Calculated properties

Q: What does r2SCAN meta-GGA give for Ba5CaO6 (P-3m1)?
A: The cell volume V (Z = 1) is 239.4 Å³ and the volume per atom is 19.95 Å³.

Q: What does r2SCAN meta-GGA give for Nb2SnC MAX phase?
A: The cell volume V is 127.4 Å³ and the number of formula units Z is 2.

Q: What does r2SCAN meta-GGA give for LiIrSc2 (Fm-3m)?
A: The cell volume V is 276.9 Å³, the number of formula units Z is 4 and the volume per atom is 17.31 Å³.

Task: estimate the CHGNet 0.3.0 (machine-learned potential) result for GeO2 (Pnma) (remark: doubtful: it relaxed to a cell whose proportions differ from the given one's by over 8%).
Answer: cell volume V 151.4 Å³ and number of atoms in the cell 12

Task: estimate the r2SCAN meta-GGA result for Mg2HgZnS4 (P4mm) (remark: doubtful: it relaxed to a cell whose proportions differ from the given one's by over 8%).
Answer: cell volume V 154.4 Å³ and number of atoms in the cell 8

Q: What does PET-MAD-S 1.6 (machine-learned potential) give for CuHgSI (Pna21)?
A: The cell volume V is 423.9 Å³, the number of atoms in the cell is 16 and the volume per atom is 26.50 Å³.

Q: What does r2SCAN meta-GGA give for TaWRu4Rh2 (P4/mmm)?
A: The cell volume V (8 atoms) is 114.2 Å³.

Task: estimate the SevenNet-0 (machine-learned potential) result for Na3ScI6 (Fm-3m).
Answer: cell volume V 1672 Å³ and number of formula units Z 4